Calculated properties

DFT (r2SCAN) gives BaYZn2Ga2 (space group P-3m1) a volume of the conventional unit cell of 143.0 Å³ and a number of atoms in the cell of 6.
PET-OMAD-S (machine-learned potential) gives Ga<sub>2</sub>In<sub>2</sub>P<sub>3</sub>Sb (space group R3m) a volume of the conventional unit cell (hexagonal axes, 24 atoms) of 594.7 Å³.
vdW-DF3-opt2 gives InTe (space group Fm-3m) a volume of the conventional unit cell of 241.5 Å³, a number of formula units Z of 4 and a volume per atom of 30.19 Å³.
PET-OMat-S (machine-learned potential) gives Al<sub>3</sub>As<sub>3</sub>GaP (space group Pm) a volume of the conventional unit cell of 366.0 Å³ and a number of atoms in the cell of 16.